r²SCAN predicts that Fe2Co in P-3m1 has a volume of 11.4 Å³/atom.
AM05 gives hexagonal Br1 F2 Rb1 in P6$_3$/mmc (-1% biaxial strain in the (0001) plane) a volume of 27.6 Å³/atom.
r²SCAN predicts that rhombohedral Mn9 Sc1 Ta2 in R$\bar{3}$m has a volume of 14.8 Å³/atom.
r²SCAN gives monoclinic Ca1 F5 Ga1 in C2/c a volume of 14.0 Å³/atom.
r²SCAN predicts that trigonal As2 Ga1 H2 In1 Rb2 in P3m1 (3 + 3 superlattice) has a volume of 24.8 Å³/atom.
MACE-MPA-0+D3(BJ) (machine-learned potential) gives trigonal La1 Sn1 Te3 in P$\bar{3}$1m a volume of 35.8 Å³/atom.
r²SCAN gives orthorhombic C1 Ca2 O4 in Pnma a volume of 12.2 Å³/atom.
r²SCAN gives tetragonal Ba2 Cu1 Ga3 Ge4 in P$\bar{4}$m2 a volume of 22.0 Å³/atom.
r2SCAN+rVV10 predicts that monoclinic Ni1 P2 Se7 in C2/m has a volume of 24.6 Å³/atom.
r²SCAN predicts that tetragonal Cu1 Pt1 Zr4 in P4/mmm has a volume of 19.7 Å³/atom.
WC gives AlBN2 in P-4m2 a volume of 8.1 Å³/atom.
r2SCAN+SOC predicts that trigonal Hf7 N4 Ta1 in P3m1 has a volume of 15.1 Å³/atom.
MACE-MPA-0 (machine-learned potential) predicts that tetragonal Cu1 Mn1 Rb1 Te2 in I$\bar{4}$m2 has a volume of 29.8 Å³/atom.
r2SCAN+rVV10 predicts that tetragonal Ca4 Se5 Y1 in I4/m has a volume of 25.1 Å³/atom.
r2SCAN+rVV10 predicts that Ba2Ag4Bi3Sb in P-4m2 has a volume of 28.3 Å³/atom.
PET-MAD-S 1.6 (machine-learned potential) gives tetragonal Ca1 Ga1 Pb1 Pt2 in P4/nmm (-1.6% biaxial strain in the (001) plane) a volume of 21.1 Å³/atom.